DFT-HSE06 gives ordered Na$_{0.5}$Li$_{0.5}$O (space group Cmmm) a unit cell volume (16 atoms) of 199.9 Å³ and a volume per atom of 12.49 Å³.